Simulation summary

crystal & space group & functional & unit-cell volume (Z = 2) [Å³] \\
\hline
BeZn2O3 & Imm2 & r2SCAN+D3(BJ)-ATM & 118.0 \\